Calculated properties

Calculations on zirconia(110) [Fm-3m] (distorted by relaxation) on niobium(110) [Im-3m] with r2SCAN+rVV10 (remark: an idealized interface; this method failed its lab check) yield an inverse interfacial capacitance density in the optical limit of -2.2 m²/F and an EOT adder in the frozen-ion approximation of -0.8 Å.